Simulation summary

Within WC, Zn4SSe2Te in Pmm2 is found to have a cell volume V of 187.0 Å³, a number of formula units Z of 1 and a volume per atom of 23.38 Å³.
Sr3Ti2SnO9 in P4/mmm was studied in GGA-PBEsol, where its unit cell volume (15 atoms) equals 185.6 Å³.
Within SCAN, Au2AlSn in P-6m2 is found to have a conventional cell volume (Z = 1) of 80.30 Å³.
Ca2AgGaTe4 in I-42m was studied in r²SCAN+rVV10, where its conventional cell volume equals 586.1 Å³, its number of atoms in the cell equals 16 and its volume per atom equals 36.63 Å³.
Within r²SCAN, Mn3NiPt4 in Cmmm is found to have a unit cell volume of 228.2 Å³, a number of formula units Z of 2 and a volume per atom of 14.26 Å³.
Within r²SCAN, CaGe3 in I4/mmm is found to have a unit cell volume (32 atoms) of 665.0 Å³ and a volume per atom of 20.78 Å³.
BaMn4InO7 in F-43m was studied in r²SCAN, where its unit cell volume equals 733.7 Å³ and its number of formula units Z equals 4.
pseudobrookite Sc2TiO5 was studied in r²SCAN, where its volume of the conventional unit cell equals 399.0 Å³ and its number of formula units Z equals 4.
Nb6SnPb in Pm-3 was studied in PET-MAD-S 1.6 (machine-learned potential), where its unit cell volume (Z = 1) equals 151.9 Å³.
Within SevenNet-0 (machine-learned potential), BaPdAgIn2 in I4mm is found to have a cell volume (10 atoms) of 270.0 Å³.
Mn3Ta2O8 in I41/a was studied in PBE+U, where its cell volume (Z = 8) equals 1301 Å³ and its volume per atom equals 12.51 Å³.
ordered CaTe0.5Se0.5 in P4/mmm was studied in LDA, where its unit cell volume (4 atoms) equals 109.4 Å³.
Within r²SCAN+rVV10, SrMgTe2 in Pnma is found to have a conventional cell volume (16 atoms) of 568.0 Å³.
Within r²SCAN, RbKTa2O6 in Cm is found to have a unit cell volume (20 atoms) of 259.4 Å³ and a volume per atom of 12.97 Å³.
Ir5RhSn8 in P1 was studied in SevenNet-0 (machine-learned potential), where its unit cell volume (14 atoms) equals 287.3 Å³ and its volume per atom equals 20.52 Å³.
Y2Au2Zn2Hg in C2/m was studied in GGA-PBEsol, where its unit cell volume (Z = 2) equals 278.3 Å³.
C6H4F4Br2N2 in P-1 was studied in PET-MAD-S 1.6+D3(BJ) (machine-learned potential), where its volume of the unit cell (18 atoms) equals 240.3 Å³.
Within r²SCAN+rVV10, Rb2HfI6 in P-3m1 is found to have a unit-cell volume (9 atoms) of 374.4 Å³ and a volume per atom of 41.60 Å³.
HfIrTe in F-43m was studied in rev-vdW-DF2, where its volume of the unit cell equals 263.4 Å³ and its number of formula units Z equals 4.
Within HSE, YInO3 in Pm-3m is found to have a volume of the conventional unit cell (Z = 1) of 67.70 Å³.
CePt3B in Pm-3m was studied in GGA-PBEsol, where its volume of the conventional unit cell (Z = 1) equals 81.38 Å³ and its volume per atom equals 16.28 Å³.
Within r²SCAN+rVV10, CdTe in Pm-3n is found to have a volume of the unit cell of 519.8 Å³, a number of formula units Z of 6 and a volume per atom of 43.32 Å³.
B4NAs3 in Amm2 was studied in GGA-PBEsol, where its volume of the unit cell (Z = 2) equals 185.1 Å³.
ordered HgTe0.5Se0.5 in P-4m2 was studied in optB88-vdW, where its cell volume equals 128.4 Å³ and its number of atoms in the cell equals 4.